First-principles data

According to r²SCAN+rVV10 with HSE06 band edges, the F_S defect in Ta2PdS6 (tantalum palladium sulfide) in C2/m, no. 12 (site 4i at 0.34 0 0.46, in the growth that favours it most) has a midgap formation energy of 0.58 eV.
According to r²SCAN with HSE06 band edges, Ba on Cs's site in CsBa2Ta3O10 in P4/mmm (in the growth that favours it most) (remark: further charges may be stable) has a midgap formation energy of -1.78 eV.
At the r²SCAN+rVV10 with HSE06 band edges level, the Ce_In defect in ZnInGeAs3 in Cm, no. 8 (in the growth that favours it most) shows a midgap formation energy of 2.46 eV.
At the r²SCAN with HSE06 band edges level, the Ag_Hg defect in AgHg2GaS4 (silver mercury gallium sulfide) in I-42m, no. 121 (in the growth that favours it most) shows a midgap formation energy of 0.38 eV.